Calculated properties

- KNdTe4 (P4/nbm, No. 125), evaluated at temperature T = 300 K: r²SCAN+rVV10 wavenumber below which vibrational modes carry 50% of the heat current 34 cm-1, wavenumber below which vibrational modes carry 90% of the heat current 79 cm-1
- Sc3TaRu4 (I4/mmm, No. 139): r2SCAN ρλ along the worst axis 12.1 ×10⁻¹⁶ Ω m²
- ordered SrZr0.5Ti0.5O3 (C2/m, No. 12), (001) plane strained biaxially by -1.6%: HSE06 calculated min. direct gap 4.275 eV
- trigonal GaPO4 (0001)/hexagonal MoTe2 (0001) interface: r²SCAN+rVV10 minimum atom–atom distance between film and substrate 2.78 Å